At the r2SCAN level, cobalt carbodiimide (CoCN₂) (P6₃/mmc) (ε_biax = -3% in the (0001) plane) shows a lowest Γ-point phonon frequency excluding acoustic modes (imaginary reported as negative) of 84.79 cm^-1.

According to HSE06+SOC, free carriers (electrons) in β-tungsten diphosphide has a S (900 K, doping 1e+18 cm⁻³) of 1 uV/K, a S (900 K, doping 1e+19 cm⁻³) of 1 uV/K, a S (900 K, doping 1e+20 cm⁻³) of 0 uV/K and a S (900 K, doping 1e+21 cm⁻³) of -12 uV/K.

At the HSE06 level, V₂MnMgO₆ (Cm) shows a calculated band gap of 3.5 eV.

At the r2SCAN+rVV10 level, C8H20Br2CoN4O4 (P21/c) shows a N 2p orbital occupancy per atom of 3.3, a DOS-weighted average of E − E_VBM over occupied N 2p states of -5.33 eV, a H 1s orbital occupancy per atom of 0.6, a DOS-weighted average of E − E_VBM over occupied H 1s states of -5.70 eV, a Co 3d orbital occupancy per atom of 7.3 and a DOS-weighted average of E − E_VBM over occupied Co 3d states of -1.77 eV.

According to r2SCAN, Ni₁₆V₆Si₇ (Fm3̄m) has a phonon contribution to the Helmholtz free energy (T = 50 K) of 45 meV per atom, a phonon contribution to the Helmholtz free energy (T = 100 K) of 43 meV per atom, a phonon contribution to the Helmholtz free energy (T = 200 K) of 31 meV per atom, a phonon contribution to the Helmholtz free energy (T = 298 K) of 10 meV per atom, a phonon contribution to the Helmholtz free energy (T = 600 K) of -96 meV per atom and a phonon contribution to the Helmholtz free energy (T = 1000 K) of -295 meV per atom.

According to r2SCAN, ZnPt₃Ni₂ (P4/mmm) has a L* value of 83, an a* value of -1, a CIELAB yellow-blue coordinate b* of 0.00 and a CIELAB chroma C* of 1.

According to r2SCAN, NpB₃H₁₂ (Fm3̄c) has a total magnetic moment per atom of 0.2 μB/atom.

At the r2SCAN level, the (101̄3) InSiTe₃ surface (P3̄1m) shows a surface energy of 0.1 J m⁻².